- orthorhombic CoNi (space group No. 74): PBEsol unit cell volume (16 atoms) 165.7 Å³, volume per atom 10.35 Å³
- trigonal PtS6SnTi (space group No. 156): r2SCAN+D3(BJ) cell volume V 183.6 Å³, number of formula units Z 1
- wakefieldite (CeO4V): PBE cell volume V (Z = 4) 351.8 Å³
- hexagonal AlFePu (space group No. 189): r2SCAN unit cell volume 165.2 Å³, number of atoms in the cell 9, volume per atom 18.35 Å³
- orthorhombic Hf3Sn4V4Zr (space group No. 38): SevenNet-0 (machine-learned potential) (remark: doubtful: it relaxed to a cell whose proportions differ from the given one's by over 8%) conventional cell volume 488.8 Å³, number of formula units Z 2
- orthorhombic CN2TiW2 (space group No. 38): PBEsol cell volume (12 atoms) 119.9 Å³
- wurtzite InP (space group P63mc): r2SCAN+D3(BJ) cell volume V 101.3 Å³, number of atoms in the cell 4, volume per atom 25.31 Å³
- 2H-Au: EAM (force field) conventional cell volume 33.66 Å³, number of atoms in the cell 2
- tetragonal La5RhS4 (space group No. 87): r2SCAN unit cell volume 519.2 Å³, number of atoms in the cell 20
- monoclinic In2Pd8Sc (space group No. 12): r2SCAN unit cell volume 354.6 Å³, number of atoms in the cell 22
- Pd2AgH (space group P-3m1): PBEsol unit cell volume 47.88 Å³, number of atoms in the cell 4
- hexagonal N2TaZr (space group No. 174): PBEsol volume of the unit cell 143.2 Å³, number of atoms in the cell 12
- InAlSbAs (space group P3m1): r2SCAN cell volume 115.7 Å³, number of formula units Z 1
- orthorhombic RaS2SeSn (space group No. 62): HSE06+D3 volume of the unit cell (20 atoms) 507.2 Å³
- tetragonal Cu7O3 (space group No. 123): r2SCAN cell volume V 137.1 Å³, number of formula units Z 1, volume per atom 13.71 Å³
- cubic MgO2: r2SCAN+U cell volume 112.9 Å³, number of atoms in the cell 12
- cubic B6Co4O13 (space group No. 217): HSE06 volume of the unit cell (Z = 2) 417.2 Å³
- ZrTi3V6Ir2 (space group R3m): PBEsol conventional cell volume (hexagonal axes) 537.8 Å³, number of atoms in the cell 36, volume per atom 14.94 Å³
- orthorhombic CuLaN2Sr (space group No. 62): r2SCAN unit cell volume 374.2 Å³, number of formula units Z 4, volume per atom 18.71 Å³
- monoclinic Ca3La2N4 (space group No. 9): r2SCAN unit cell volume (36 atoms) 700.9 Å³
- cubic O6PtRa2Sc (space group No. 225): r2SCAN conventional cell volume 563.6 Å³, number of atoms in the cell 40, volume per atom 14.09 Å³
- tetragonal Ge2NiPd2Ru (space group No. 137): r2SCAN cell volume (Z = 2) 173.1 Å³
- rhombohedral Al2O7Sc2Zn (space group No. 160): r2SCAN unit cell volume (hexagonal axes, Z = 3) 381.6 Å³
- orthorhombic CoO2Zn (space group No. 47): PBEsol cell volume V (Z = 1) 37.44 Å³, volume per atom 9.361 Å³
- Pt2NiSi (space group Fmmm): PET-OMat-S (machine-learned potential) volume of the unit cell (32 atoms) 435.4 Å³
- tetragonal O4SbY (space group No. 88): r2SCAN unit cell volume 301.9 Å³, number of formula units Z 4
- tetragonal Al4GaP5 (space group No. 82): PBEsol+D3 unit cell volume 407.6 Å³, number of formula units Z 2
- orthorhombic SnTl3Zr12 (space group No. 47): r2SCAN volume of the unit cell (16 atoms) 360.2 Å³, volume per atom 22.51 Å³
- monoclinic KMoO6V (space group No. 8): PBEsol unit-cell volume (Z = 2) 251.1 Å³, volume per atom 13.95 Å³
- orthorhombic B10Cr7 (space group No. 65): r2SCAN cell volume (34 atoms) 271.3 Å³, volume per atom 7.980 Å³
- anti-K2NiF4-type OSb2Sr4: r2SCAN+rVV10 volume of the unit cell 422.9 Å³, number of atoms in the cell 14, volume per atom 30.21 Å³
- monoclinic Pd7Ti2 (space group No. 12): PBEsol unit cell volume 275.6 Å³, number of formula units Z 2, volume per atom 15.31 Å³